Task: estimate the HSE06+SOC result for holes in Ba2YO3F (space group P4/nmm, No. 129).
Answer: thermopower S with 1e+18 carriers/cm³ at 900 K 814 uV/K, thermopower S with 1e+19 carriers/cm³ at 900 K 616 uV/K, thermopower S with 1e+20 carriers/cm³ at 900 K 418 uV/K and thermopower S with 1e+21 carriers/cm³ at 900 K 228 uV/K

Task: estimate the HSE06+SOC result for electrons in Ba2CuO2Br (space group R-3m).
Answer: thermopower S with 1e+18 carriers/cm³ at 900 K -734 uV/K, thermopower S with 1e+19 carriers/cm³ at 900 K -536 uV/K, thermopower S with 1e+20 carriers/cm³ at 900 K -339 uV/K and thermopower S with 1e+21 carriers/cm³ at 900 K -149 uV/K